First-principles data

Lu2NpSc2Pt5 (space group #63)
functional: r²SCAN
formation energy: -1.26 eV/atom

K2LaIrO6 (space group #225)
functional: r²SCAN
formation energy: -1.83 eV/atom

CsAgPo (space group #129)
functional: PBEsol
formation energy: -0.47 eV/atom

L12 Pd3Pt
functional: PBE
formation energy: -0.02 eV/atom

Ra2Ir (space group #225)
functional: r²SCAN+rVV10
formation energy: 0.00 eV/atom

trilithium niobate (Li3NbO4) (space group #121)
functional: r²SCAN
formation energy: -2.58 eV/atom

MoPTe (space group R-3m), no spin
functional: r²SCAN+D4
formation energy: -0.43 eV/atom

A15 Ta3Sb
functional: MS2
formation energy: -0.19 eV/atom